First-principles data

Within r2SCAN+rVV10, Sn6TeSe3S2 (space group C2/m) is found to have a sunlight absorbed by an opaque piece of 49 %, a daylight through a 10 nm film of 17 %, a width of hyperbolic range of 0.00 eV and a mean interband ε2 from 800 to 2500 nm of 13.
Sn5Se4S (space group I4/mmm) was studied in r2SCAN+rVV10, where its sunlight absorbed by an opaque piece equals 42 %, its daylight through a 10 nm film equals 10 %, its width of hyperbolic range equals 0.00 eV and its mean interband ε2 from 800 to 2500 nm equals 22.
Within r2SCAN+rVV10, SnTeI6 (space group C2/m) is found to have a sunlight absorbed by an opaque piece of 58 %, a width of hyperbolic range of 0.50 eV and a mean interband ε2 from 800 to 2500 nm of 11.
TiMo2Se4S2 (space group P3m1) was studied in r2SCAN+rVV10, where its sunlight absorbed by an opaque piece equals 63 %, its daylight through a 10 nm film equals 36 %, its width of hyperbolic range equals 0.00 eV and its mean interband ε2 from 800 to 2500 nm equals 1.2.